DFT results

compound  space group  system  theory  remark  result
orthorhombic CoPS  Pbca  electrons as charge carriers  r²SCAN + SOC  The undoped crystal's own electrons and holes change the coefficient by 10 μV/K or more up to 10¹⁸ per cm³ at 900 K, and the second set's often at heavier doping and lower temperature too. Those values hang on the gap, and on giving electrons and holes the same relaxation time. r2SCAN usually makes a gap too narrow. HSE06 gives these bands a gap of 1.88 eV  Seebeck coefficient at 300 K (doping 1e+18 per cm³) -613 μV/K; Seebeck coefficient at 300 K (doping 1e+19 per cm³) -416 μV/K; Seebeck coefficient at 300 K (doping 1e+20 per cm³) -228 μV/K; Seebeck coefficient at 300 K (doping 1e+21 per cm³) -111 μV/K
tetragonal SmTe2  P4/nmm  electrons as charge carriers  r²SCAN + SOC  The undoped crystal's own electrons and holes change the coefficient by 10 μV/K or more up to 10²⁰ per cm³ at 300 K, up to 10²¹ at 600 K and up to 10²¹ at 900 K, and the second set's often at heavier doping and lower temperature too. Those values, of which some even have their sign reversed, hang on the overlap, and on giving electrons and holes the same relaxation time. r2SCAN can close a real gap  Seebeck coefficient at 300 K (doping 1e+18 per cm³) 1 μV/K; Seebeck coefficient at 300 K (doping 1e+19 per cm³) 1 μV/K; Seebeck coefficient at 300 K (doping 1e+20 per cm³) 1 μV/K; Seebeck coefficient at 300 K (doping 1e+21 per cm³) 0 μV/K
monoclinic Mo2InCuO8  C2/c  electrons as charge carriers  HSE06 + SOC  -  Seebeck coefficient at 300 K (doping 1e+18 per cm³) -626 μV/K; Seebeck coefficient at 300 K (doping 1e+19 per cm³) -428 μV/K; Seebeck coefficient at 300 K (doping 1e+20 per cm³) -234 μV/K; Seebeck coefficient at 300 K (doping 1e+21 per cm³) -74 μV/K
triclinic SnTi4O10  P-1  p-type conduction  HSE06 + SOC  -  Seebeck coefficient at 300 K (doping 1e+18 per cm³) 571 μV/K; Seebeck coefficient at 300 K (doping 1e+19 per cm³) 374 μV/K; Seebeck coefficient at 300 K (doping 1e+20 per cm³) 184 μV/K; Seebeck coefficient at 300 K (doping 1e+21 per cm³) 58 μV/K
BiRhTeO6  P-31c  holes  HSE06 + SOC  -  Seebeck coefficient at 300 K (doping 1e+18 per cm³) 646 μV/K; Seebeck coefficient at 300 K (doping 1e+19 per cm³) 448 μV/K; Seebeck coefficient at 300 K (doping 1e+20 per cm³) 253 μV/K; Seebeck coefficient at 300 K (doping 1e+21 per cm³) 86 μV/K
anhydrite (CaSO4)  -  electrons as charge carriers  r²SCAN + SOC  -  Seebeck coefficient at 300 K (doping 1e+18 per cm³) -411 μV/K; Seebeck coefficient at 300 K (doping 1e+19 per cm³) -219 μV/K; Seebeck coefficient at 300 K (doping 1e+20 per cm³) -71 μV/K
tetragonal AlNaSi  P4/nmm  electrons as charge carriers  HSE06 + SOC  -  Seebeck coefficient at 300 K (doping 1e+18 per cm³) 35 μV/K; Seebeck coefficient at 300 K (doping 1e+19 per cm³) 34 μV/K; Seebeck coefficient at 300 K (doping 1e+20 per cm³) 27 μV/K; Seebeck coefficient at 300 K (doping 1e+21 per cm³) -20 μV/K
monoclinic NbScO4  C2/m  p-type conduction  HSE06 + SOC  The holes are so heavy that they may hop rather than move in bands, which the calculation assumes  Seebeck coefficient at 300 K (doping 1e+18 per cm³) 820 μV/K; Seebeck coefficient at 300 K (doping 1e+19 per cm³) 622 μV/K; Seebeck coefficient at 300 K (doping 1e+20 per cm³) 423 μV/K; Seebeck coefficient at 300 K (doping 1e+21 per cm³) 223 μV/K
rhombohedral As2TeSe2  R-3m  electrons as charge carriers  r²SCAN + SOC  The undoped crystal's own electrons and holes change the coefficient by 10 μV/K or more up to 10¹⁹ per cm³ at 600 K and up to 10¹⁹ at 900 K, and the second set's often at heavier doping and lower temperature too. Those values hang on the gap, and on giving electrons and holes the same relaxation time. r2SCAN usually makes a gap too narrow. HSE06 gives these bands a gap of 0.52 eV  Seebeck coefficient at 300 K (doping 1e+18 per cm³) -337 μV/K; Seebeck coefficient at 300 K (doping 1e+19 per cm³) -162 μV/K; Seebeck coefficient at 300 K (doping 1e+20 per cm³) -79 μV/K; Seebeck coefficient at 300 K (doping 1e+21 per cm³) -32 μV/K
triclinic Ga2ZnSeS3  P1  p-type conduction  HSE06 + SOC  -  Seebeck coefficient at 300 K (doping 1e+18 per cm³) 515 μV/K; Seebeck coefficient at 300 K (doping 1e+19 per cm³) 322 μV/K; Seebeck coefficient at 300 K (doping 1e+20 per cm³) 159 μV/K; Seebeck coefficient at 300 K (doping 1e+21 per cm³) 75 μV/K
SrAg2GeSe2S2  C2  holes  HSE06 + SOC  -  Seebeck coefficient at 300 K (doping 1e+18 per cm³) 380 μV/K; Seebeck coefficient at 300 K (doping 1e+19 per cm³) 192 μV/K; Seebeck coefficient at 300 K (doping 1e+20 per cm³) 59 μV/K
orthorhombic AgSbS  Pnma  p-type conduction  r²SCAN + SOC  The undoped crystal's own electrons and holes change the coefficient by 10 μV/K or more up to 10¹⁸ per cm³ at 300 K, up to 10¹⁹ at 600 K and up to 10²⁰ at 900 K, and the second set's often at heavier doping and lower temperature too. Those values, of which some even have their sign reversed, hang on the gap, and on giving electrons and holes the same relaxation time. r2SCAN usually makes a gap too narrow  Seebeck coefficient at 300 K (doping 1e+18 per cm³) 364 μV/K; Seebeck coefficient at 300 K (doping 1e+19 per cm³) 194 μV/K; Seebeck coefficient at 300 K (doping 1e+20 per cm³) 76 μV/K; Seebeck coefficient at 300 K (doping 1e+21 per cm³) 41 μV/K
rhombohedral BiTlTe2  R-3m  electrons as charge carriers  HSE06 + SOC  -  Seebeck coefficient at 300 K (doping 1e+18 per cm³) -48 μV/K; Seebeck coefficient at 300 K (doping 1e+19 per cm³) -161 μV/K; Seebeck coefficient at 300 K (doping 1e+20 per cm³) -70 μV/K
orthorhombic Ta3S2  Aem2  p-type conduction  r²SCAN + SOC  The undoped crystal's own electrons and holes change the coefficient by 10 μV/K or more up to 10²⁰ per cm³ at 300 K, up to 10²⁰ at 600 K and up to 10²¹ at 900 K, and the second set's often at heavier doping and lower temperature too. Those values hang on the overlap, and on giving electrons and holes the same relaxation time. r2SCAN can close a real gap. HSE06 gives these bands no gap  Seebeck coefficient at 300 K (doping 1e+18 per cm³) 5 μV/K; Seebeck coefficient at 300 K (doping 1e+19 per cm³) 10 μV/K; Seebeck coefficient at 300 K (doping 1e+20 per cm³) 50 μV/K; Seebeck coefficient at 300 K (doping 1e+21 per cm³) 29 μV/K
monoclinic Pd2Ni2TiHf2As4  Pm  electrons as charge carriers  HSE06 + SOC  -  Seebeck coefficient at 300 K (doping 1e+18 per cm³) 0 μV/K; Seebeck coefficient at 300 K (doping 1e+19 per cm³) -1 μV/K; Seebeck coefficient at 300 K (doping 1e+20 per cm³) -9 μV/K; Seebeck coefficient at 300 K (doping 1e+21 per cm³) -30 μV/K
orthorhombic Ga2CaO4  Pna21  electrons as charge carriers  r²SCAN + SOC  -  Seebeck coefficient at 300 K (doping 1e+18 per cm³) -366 μV/K; Seebeck coefficient at 300 K (doping 1e+19 per cm³) -180 μV/K; Seebeck coefficient at 300 K (doping 1e+20 per cm³) -53 μV/K
orthorhombic SiS2  -  electrons as charge carriers  HSE06 + SOC  -  Seebeck coefficient at 300 K (doping 1e+18 per cm³) -539 μV/K; Seebeck coefficient at 300 K (doping 1e+19 per cm³) -342 μV/K; Seebeck coefficient at 300 K (doping 1e+20 per cm³) -158 μV/K; Seebeck coefficient at 300 K (doping 1e+21 per cm³) -39 μV/K
LaInOSe2  P4/nmm  electrons  HSE06 + SOC  -  Seebeck coefficient at 300 K (doping 1e+18 per cm³) -513 μV/K; Seebeck coefficient at 300 K (doping 1e+19 per cm³) -315 μV/K; Seebeck coefficient at 300 K (doping 1e+20 per cm³) -125 μV/K; Seebeck coefficient at 300 K (doping 1e+21 per cm³) -58 μV/K
zinc blende HgTe  -  electrons as charge carriers  HSE06 + SOC  -  Seebeck coefficient at 300 K (doping 1e+18 per cm³) -81 μV/K; Seebeck coefficient at 300 K (doping 1e+19 per cm³) -45 μV/K
YbClF  P4/nmm  electrons  HSE06 + SOC  -  Seebeck coefficient at 300 K (doping 1e+18 per cm³) -412 μV/K; Seebeck coefficient at 300 K (doping 1e+19 per cm³) -221 μV/K; Seebeck coefficient at 300 K (doping 1e+20 per cm³) -73 μV/K
tetragonal Au2SrO4  I41/a  p-type conduction  HSE06 + SOC  -  Seebeck coefficient at 300 K (doping 1e+18 per cm³) 664 μV/K; Seebeck coefficient at 300 K (doping 1e+19 per cm³) 467 μV/K; Seebeck coefficient at 300 K (doping 1e+20 per cm³) 285 μV/K; Seebeck coefficient at 300 K (doping 1e+21 per cm³) 165 μV/K
Ag3Sc3ZrS8  R-3m  holes  HSE06 + SOC  -  Seebeck coefficient at 300 K (doping 1e+18 per cm³) 632 μV/K; Seebeck coefficient at 300 K (doping 1e+19 per cm³) 436 μV/K; Seebeck coefficient at 300 K (doping 1e+20 per cm³) 247 μV/K; Seebeck coefficient at 300 K (doping 1e+21 per cm³) 69 μV/K
orthorhombic SrB2O4  Pbcn  p-type conduction  r²SCAN + SOC  -  Seebeck coefficient at 300 K (doping 1e+18 per cm³) 703 μV/K; Seebeck coefficient at 300 K (doping 1e+19 per cm³) 505 μV/K; Seebeck coefficient at 300 K (doping 1e+20 per cm³) 309 μV/K; Seebeck coefficient at 300 K (doping 1e+21 per cm³) 132 μV/K
hexagonal AuK5P2  P63/mmc  electrons as charge carriers  r²SCAN + SOC  The undoped crystal's own electrons and holes change the coefficient by 10 μV/K or more up to 10¹⁸ per cm³ at 900 K, and the second set's often at heavier doping and lower temperature too. Those values hang on the gap, and on giving electrons and holes the same relaxation time. r2SCAN usually makes a gap too narrow. HSE06 gives these bands a gap of 1.23 eV  Seebeck coefficient at 300 K (doping 1e+18 per cm³) -354 μV/K; Seebeck coefficient at 300 K (doping 1e+19 per cm³) -168 μV/K